First-principles data

Compound & Symmetry & Case & Functional & Remark & Result \\
\hline
ReRu11O48 & P1 & - & r²SCAN+rVV10 & - & volumetric mass density 3.97 g/cc; E_hull (compound itself excluded from the hull) 111 meV per atom; cohesive energy (E_coh) 4.36 eV per atom \\
C14H16N2O6Zn & P-1 & - & r²SCAN+rVV10 & - & E_form -0.44 eV per atom \\
PaTlCl6 & R-3 & - & r²SCAN+rVV10 & - & Tl-site Vzz 1.85 ×10²¹ V/m²; ηQ(Tl) 0.00; Pa-site Vzz 0.087 ×10²¹ V/m²; ηQ(Pa) 0.00; Cl-site Vzz 4.16 ×10²¹ V/m²; ηQ(Cl) 0.42 \\
MgSiAsP & I212121 & vacancy on the As sublattice & HSE06 & - & triple donor level (3+/2+) above Ev 0.17 eV; triple donor level (3+/2+) below Ec 1.72 eV; double donor level (2+/+) above Ev 0.20 eV; double donor level (2+/+) below Ec 1.69 eV; donor level (+/0) above Ev 0.87 eV; donor level (+/0) below Ec 1.02 eV \\
Zn2Pt2LaCa & P-3m1 & - & r²SCAN & - & E_form -0.88 eV per atom \\
TiInNaF6 & P312 & - & PBEsol & doubtful & effective mass of electrons 5.10 m_e \\
Hf2Fe9Al8 & R-3m & - & r²SCAN & - & Hf-site Vzz 9.39 ×10²¹ V/m²; ηQ(Hf) 0.00; size of the Hf NMR quadrupolar coupling CQ 766 MHz; highest pure quadrupole resonance frequency of hafnium 164 MHz \\
Co5Fe & C2/m & - & r²SCAN & - & N(EF) 0.69 per eV per atom \\
Ba6SrZr(BO3)6 & R-3 & at 300 K & r²SCAN & - & κL along a 1.4 W m⁻¹ K⁻¹; LTC along the b-axis 1.4 W m⁻¹ K⁻¹; lattice thermal conductivity along the c axis 1.6 W m⁻¹ K⁻¹ \\
Al3Ru2 & I4/mmm & - & LAK & doubtful: it includes the strain energy of another functional's geometry & E_form -0.81 eV per atom \\
W(110) on top of Al2O3(11−20) (corundum structure) & - & - & r²SCAN+rVV10 & this method failed a lab check: a work of adhesion's change between two substrates & work of separation W_sep 2.09 J m⁻²; work of adhesion Wad (at most 2γ_metal) 2.09 J m⁻²; Young–Dupré contact angle 118 ° \\
Ta2CuS4 & P3m1 & - & r²SCAN+rVV10 & - & E_form -1.07 eV per atom \\
delafossite CuAlO2 & R-3m & +2% biaxial strain in the (10-10) plane & HSE06+BSE & doubtful: the reference from which the result counts may be unsound & Eb (lowest direct exciton) 0.741 eV \\
Y2Ba2O5 & P4/mmm & - & r²SCAN & - & volume per atom 18.0 A^3/atom \\
Re2WOsO12 & R-3m & spin-orbit: if heavy & the Boltzmann equation for a metal (r²SCAN, scaled by Ziman's formula, with PBEsol's spin-orbit correction) & - & phonon contribution to the resistivity at 77 K from Ziman's formula with the r2SCAN functional and any spin-orbit coupling (SOC) correction 1.39 uOhm cm \\
SrZrO3 & Pnma & +3% biaxial strain in the (100) plane & GLLB-SC & doubtful & hole effective mass (harmonic mean over directions) 3.365 m_e \\